1. NaLaTe2 [R-3m]: PBEsol unit-cell volume (hexagonal axes, 12 atoms) 401.8 Å³
2. La7Mo7O30 [R-3]: r²SCAN+U unit cell volume (hexagonal axes) 1737 Å³, number of formula units Z 3
3. CaAgN [I4/mmm, tetragonal]: r2SCAN unit cell volume (Z = 8) 440.9 Å³, volume per atom 18.37 Å³
4. La3Pd4Al2 [C2/m, monoclinic]: r2SCAN volume of the unit cell (Z = 2) 404.6 Å³
5. In3P2Sb [F222, orthorhombic]: PBEsol unit cell volume (Z = 4) 678.5 Å³, volume per atom 28.27 Å³
6. ZrRhAu2 [P4/mmm, tetragonal]: PET-OMat-S (machine-learned potential) unit cell volume 69.85 Å³, number of formula units Z 1
7. PbBr2 [P-3m1, trigonal]: r²SCAN+rVV10 unit cell volume 105.8 Å³, number of atoms in the cell 3, volume per atom 35.25 Å³
8. Zr2AgCu [P4mm, tetragonal]: PET-MAD-S 1.6 (machine-learned potential) unit cell volume 75.31 Å³, number of formula units Z 1, volume per atom 18.83 Å³
9. TaMo2B6 [P6/mmm, hexagonal]: MACE-MPA-0 (machine-learned potential) volume of the unit cell (9 atoms) 80.66 Å³
10. Bi3SbPO4Cl [Cm]: CHGNet 0.3.0 (machine-learned potential) cell volume 397.4 Å³, number of formula units Z 2
11. LiTe2O6 [Fd-3m, cubic]: SevenNet-0 (machine-learned potential) unit-cell volume 1132 Å³, number of formula units Z 8
12. BaLu2ZnO5 [Imm2, orthorhombic]: r2SCAN unit cell volume (18 atoms) 242.1 Å³, volume per atom 13.45 Å³
13. InGa3As3Sb [Cm]: PBEsol volume of the conventional unit cell (16 atoms) 408.0 Å³
14. MgHf2B6 [P6/mmm, hexagonal]: TPSS unit cell volume (Z = 1) 87.69 Å³
15. TmCoGe [Pnma]: PBE unit cell volume 203.6 Å³, number of atoms in the cell 12, volume per atom 16.97 Å³
16. TaNbTe8 [P422, tetragonal]: SevenNet-0 (machine-learned potential) unit cell volume 306.3 Å³, number of formula units Z 1
17. AlGa [R-3m, rhombohedral]: r2SCAN conventional cell volume (hexagonal axes) 99.31 Å³, number of formula units Z 3, volume per atom 16.55 Å³
18. In4PAs3 [Pm]: PBEsol cell volume 220.1 Å³, number of formula units Z 1, volume per atom 27.51 Å³
19. Ru6Al5P [Immm, orthorhombic]: r2SCAN conventional cell volume (Z = 2) 311.8 Å³
20. FeZn2F6 [P42/mnm, tetragonal]: PBE+U cell volume 223.2 Å³, number of formula units Z 2, volume per atom 12.40 Å³
21. YNiAl4Ge2 [R-3m, rhombohedral]: PBEsol conventional cell volume (hexagonal axes, 24 atoms) 436.6 Å³
22. InGaNSb [P3m1, trigonal]: PET-OMat-S (machine-learned potential) volume of the conventional unit cell (Z = 1) 89.62 Å³
23. CuZn4O5 [Imm2]: PBEsol unit cell volume (Z = 2) 234.7 Å³, volume per atom 11.74 Å³
24. SnZr2WTe8 [P3m1, trigonal]: optB88-vdW conventional cell volume (Z = 1) 377.5 Å³, volume per atom 31.46 Å³
25. Cd4TeS3 [R3m, rhombohedral]: r2SCAN cell volume V (hexagonal axes, 24 atoms) 661.7 Å³
26. SrCaLa2Ni [P4/mmm, tetragonal]: r2SCAN volume of the conventional unit cell 183.8 Å³, number of formula units Z 1
27. half-Heusler TaIrSn: r2SCAN unit cell volume 238.1 Å³, number of atoms in the cell 12
28. BaSrSi [F-43m, cubic]: MS2 unit cell volume (12 atoms) 476.4 Å³
29. L12 Pt3In [Pm-3m]: HISS unit cell volume 63.54 Å³, number of atoms in the cell 4, volume per atom 15.89 Å³
30. CaMgMn2O4 [Pc]: r2SCAN unit cell volume 217.3 Å³, number of atoms in the cell 16
31. bcc Fe: MEAM (force field) volume of the unit cell (2 atoms) 23.48 Å³, volume per atom 11.74 Å³
32. Gd2Ru3Rh2B4 [Pbam, orthorhombic]: PBE+U unit cell volume (22 atoms) 285.1 Å³, volume per atom 12.96 Å³